Calculated properties

We ran r2SCAN+rVV10 on C₁₂H₆N₂O₄Pb [Pmn2₁] and found that its stiffness coefficient c11 is 185 GPa, its stiffness coefficient c12 is 36.7 GPa, its stiffness coefficient c13 is 35.3 GPa, its stiffness coefficient c22 is 24.3 GPa, its stiffness coefficient c23 is 18.0 GPa and its stiffness coefficient c33 is 36.0 GPa.
We ran r2SCAN meta-GGA on La₄SrON₄ [I4/m] (remark: has imaginary modes) and found that its optical permittivity ε_opt is 8.00, its refractive index is 2.83, its birefringence Δn is 0.139, its sub-bandgap reflectance is 0.228, its electronic polarizability is 30.8 Å³ per formula unit and its maximum polar LO phonon wavenumber is 477 cm-1.
When La3ScSn2 [Immm] is calculated with r2SCAN meta-GGA, the unscreened Drude plasma energy is 2.05 eV, the lowest unscreened intraband plasma energy over electric-field directions is 1.65 eV, the first (lowest) plasmon energy is 12.41 eV, the αs (opaque sample) is 51 %, the visible light transmittance of a 10 nm film is 33 % and the hyperbolic window width is 0.00 eV.
We ran r2SCAN+rVV10 on CuAu-type BiNa and found that its modulus of the bismuth nuclear quadrupole coupling e²Qq/h is 795 MHz and its Bi NQR frequency ν_NQR (highest line) is 132 MHz.
When the (120) facet of PdNiSi₂ [Pmc2₁] (no spin) is calculated with r2SCAN meta-GGA, the surface energy σ is 1.5 J m-2.
We ran r2SCAN meta-GGA on ZnNiMg₁₄ [P-6m2] and found that its Vzz(Ni) is 0.66 ×10²¹ V/m², its asymmetry parameter of the electric field gradient at Ni is 0.00, its modulus of the nickel nuclear quadrupole coupling e²Qq/h is 2.60 MHz, its Ni NQR frequency ν_NQR (highest line) is 1.30 MHz, its Vzz(Zn) is -1.13 ×10²¹ V/m² and its asymmetry parameter of the electric field gradient at Zn is 0.00.
We ran r2SCAN meta-GGA on FeNbTa [I4mm] and found that its DOS(EF) (with SOC) is 0.45 per eV per atom and its SOC-corrected cohesive energy is 6.15 eV per atom.
When Mn2PS6 [P-31m] is calculated with HSE06 hybrid DFT, the optical permittivity ε_opt is 16.8, the refractive index is 4.10, the birefringence Δn is 1.988, the sub-bandgap reflectance is 0.369 and the electronic polarizability is 32.5 Å³ per formula unit.
When Pt₅RhZr₂ [Pbam] is calculated with r2SCAN meta-GGA, the computed bandgap is 0.0 eV.
When LiCsCl₂F₈ [C2/m] is calculated with r2SCAN+SOC, the spin splitting of the valence band is 0.00 meV, the α (VB spin splitting) is 0.00 eV Å, the spin-splitting energy ΔE (CB) is 0.00 meV and the coefficient α of the linear-in-k spin splitting in the conduction band is 0.00 eV Å.
We ran r2SCAN meta-GGA on Hg₂U [P6/mmm] and found that its reflectance at 450 nm is 60 %, its reflectance at 550 nm is 61 %, its reflectance at 633 nm is 61 % and its reflectance at 650 nm is 62 %.
When VOF3 [P21/c] (at 300 K) is calculated with r2SCAN+rVV10, the phonon frequency at 50% of cumulative κ_lat (grain size 100 nm) is 72 cm-1 and the phonon frequency at 90% of cumulative κ_lat (grain size 100 nm) is 255 cm-1.
We ran r2SCAN+rVV10 on C₇H₁₆N₆O₃ [P-1] and found that its energy above the convex hull is 155 meV atom⁻¹, its cohesive energy Ec is 4.35 eV per atom and its crystal density is 1.48 g/cm³.
When LiCd₂Se₂O₇H [P2₁/c] is calculated with r2SCAN meta-GGA, the electron effective mass me* at 7° from a is 0.91 m_0, the electron mass parallel to the b-axis is 1.4 m_0 and the effective electron mass at 7° to the ab-plane normal is 2.6 m_0.
When SrNi3Sn2 [C2/m] is calculated with r2SCAN meta-GGA, the plasma frequency ωp is 3.36 eV, the √⟨v_F²⟩ is 3.77 ×10⁵ m/s, the ρ0λ product is 17.8 ×10⁻¹⁶ Ω m², the lowest plasma frequency ωp is 2.08 eV, the maximum plasma energy ħω_p is 4.17 eV and the resistivity–mean free path product along the best axis is 11.5 ×10⁻¹⁶ Ω m².
We ran r2SCAN meta-GGA on Ti₂CrNa₂Se₆ [P-1] and found that its volume is 22 Å³ per atom.